When CaSb2 in P21/m is calculated with r2SCAN+rVV10, the conventional cell volume (6 atoms) is 172.1 Å³. When YAgTeSe in P2/m, monoclinic is calculated with DFT (r2SCAN), the conventional cell volume is 215.3 Å³, the number of atoms in the cell is 8 and the volume per atom is 26.92 Å³. We ran SevenNet-0 (machine-learned potential) on Ag3ScIn2Te6 in C2, monoclinic and found that its conventional cell volume (24 atoms) is 843.6 Å³. When rutile NiF2 in P42/mnm is calculated with r2SCAN+U, the conventional cell volume is 66.96 Å³ and the number of formula units Z is 2. We ran r2SCAN+rVV10 on NaAu3Tl2As2 in R3m, rhombohedral and found that its conventional cell volume (hexagonal axes) is 575.5 Å³, its number of formula units Z is 3 and its volume per atom is 23.98 Å³. When YCu3P in I4mm, tetragonal is calculated with DFT (LDA), the conventional cell volume (10 atoms) is 144.4 Å³. When K8SeS3 in Pm-3m, cubic is calculated with DFT (PBE), the conventional cell volume is 428.4 Å³, the number of formula units Z is 1 and the volume per atom is 35.70 Å³. We ran r2SCAN+D3(BJ) on SnH2F2 in C2/c, monoclinic (remark: doubtful) and found that its conventional cell volume is 248.3 Å³, its number of formula units Z is 4 and its volume per atom is 12.41 Å³. We ran DFT (LDA) on Cu2VS4 in P-42m, tetragonal and found that its conventional cell volume (7 atoms) is 134.1 Å³ and its volume per atom is 19.16 Å³. We ran DFT (r2SCAN) on Ta4Ru3Al in P4/mmm and found that its conventional cell volume is 128.9 Å³ and its number of formula units Z is 1. When Cd4SeTe3 in P-4m2 is calculated with Stillinger-Weber (force field), the conventional cell volume is 258.7 Å³ and the number of formula units Z is 1. When CdZn5S4Te2 in R3, rhombohedral is calculated with DFT (PBEsol), the conventional cell volume (hexagonal axes, Z = 3) is 822.9 Å³ and the volume per atom is 22.86 Å³. When Pt4Pd6LiCu in I4/mmm, tetragonal is calculated with hybrid DFT (HSE06), the conventional cell volume is 345.9 Å³ and the number of formula units Z is 2. We ran DFT (PBE) on InAl3O6 in Cm, monoclinic and found that its conventional cell volume (20 atoms) is 214.0 Å³. When ZrIn2Al in I4/mmm, tetragonal is calculated with TPSS, the conventional cell volume is 163.9 Å³ and the number of formula units Z is 2. We ran r2SCAN+rVV10 on Zn3Ga2Te4 in Pmm2, orthorhombic and found that its conventional cell volume (36 atoms) is 1014 Å³ and its volume per atom is 28.17 Å³. When AuGa2AlSb4 in C2/m is calculated with DFT (r2SCAN), the conventional cell volume (Z = 2) is 384.4 Å³. We ran DFT (r2SCAN) on Sr2BaAl in P4mm, tetragonal and found that its conventional cell volume is 182.4 Å³, its number of formula units Z is 1 and its volume per atom is 45.60 Å³. When TiWC in P3m1, trigonal is calculated with SevenNet-0 (machine-learned potential), the conventional cell volume is 38.92 Å³ and the number of formula units Z is 1. We ran r2SCAN+U on Tl2CuZnF6 in I4/mmm, tetragonal and found that its conventional cell volume (20 atoms) is 284.8 Å³. When Cu3VO4 in I-42m, tetragonal is calculated with hybrid DFT (HSE06), the conventional cell volume is 189.8 Å³ and the number of atoms in the cell is 16. When BaAs3 in C2/m is calculated with vdW-DF3-opt2, the conventional cell volume is 440.3 Å³ and the number of formula units Z is 4. We ran HSEsol on Ba2HgS5 in Pnma and found that its conventional cell volume is 862.4 Å³, its number of atoms in the cell is 32 and its volume per atom is 26.95 Å³. When AlCrS3 in Cmc2_1, orthorhombic is calculated with r2SCAN+rVV10, the conventional cell volume is 386.0 Å³, the number of formula units Z is 4 and the volume per atom is 19.30 Å³. We ran BEEF-vdW on Ca2Rh3Pt2B4 in Fmmm, orthorhombic and found that its conventional cell volume is 633.5 Å³ and its number of atoms in the cell is 44. We ran DFT (LDA) on GeSi2N4 in P21/m and found that its conventional cell volume (14 atoms) is 152.1 Å³ and its volume per atom is 10.86 Å³. When Ta4TiN5 in P-6m2, hexagonal is calculated with SevenNet-l3i5 (machine-learned potential), the conventional cell volume (Z = 1) is 107.7 Å³ and the volume per atom is 10.77 Å³. When Cs2BaCl4 in I4/mmm, tetragonal is calculated with PBE0, the conventional cell volume is 628.1 Å³, the number of atoms in the cell is 14 and the volume per atom is 44.86 Å³. When Mo3FeNiN in P2_13, cubic is calculated with DFT (r2SCAN), the conventional cell volume (24 atoms) is 296.4 Å³ and the volume per atom is 12.35 Å³. When RaSr2TeO6 in Imm2, orthorhombic is calculated with DFT (r2SCAN), the conventional cell volume is 320.0 Å³ and the number of formula units Z is 2. We ran hybrid DFT (HSE06) on HoPO4 in I41/amd and found that its conventional cell volume (Z = 4) is 283.4 Å³ and its volume per atom is 11.81 Å³. When LiGeSi3As4 in P2/m, monoclinic is calculated with r2SCAN+rVV10, the conventional cell volume is 411.3 Å³ and the number of atoms in the cell is 18.